First-principles data

| Formula | Space group | Functional | Result |
|---|---|---|---|
| HfTi8PbSi2C6 | P-3m1 | r2SCAN | cell volume (Z = 1) 232.0 Å³ |
| KO3Br | P21/m | AM05 | cell volume (10 atoms) 191.0 Å³; volume per atom 19.10 Å³ |
| Zr3SiO8 | R-3m | MACE-MPA-0 (machine-learned potential) | cell volume (hexagonal axes, 36 atoms) 380.9 Å³; volume per atom 10.58 Å³ |
| BaCaZnP2 | Cmc21 | PET-OMat-S (machine-learned potential) | cell volume 506.3 Å³; number of formula units Z 4 |
| La2NiGaSi2 | Imm2 | PBEsol | cell volume 249.7 Å³; number of atoms in the cell 12; volume per atom 20.81 Å³ |
| lithium metathioborate | I-42d | PBE | cell volume (Z = 4) 239.1 Å³ |
| Sr3Ru2O7 | I4/mmm | PBEsol | cell volume (Z = 2) 309.1 Å³; volume per atom 12.88 Å³ |
| Mg5Y | R32 | PET-MAD-S 1.6 (machine-learned potential) | cell volume (hexagonal axes, 18 atoms) 448.6 Å³ |